DFT results

compound & space group & theory & mean Bader charge (Ti) [e] & mean Bader charge (Ir) [e] & mean Bader charge (Zn) [e] & mean Bader charge (Ga) [e] \\
\hline
GaZn₂Ir₄Ti & P4/mmm & r²SCAN & 1.64 & -0.91 & 0.58 & 0.84 \\